Computed values

strontium lanthanum copper oxide (Sr3LaCu4O8) (No. 26) | r²SCAN shifted to the HSE06 gap | static refractive index n(0): 2.32 | high-frequency dielectric constant ε_∞: 5.39 | refractive index at 589 nm: 2.53 | long-wavelength Δn: 0.145 | birefringence at 589 nm: 0.224 | direct absorption edge (α = 1 μm⁻¹): 3.05 eV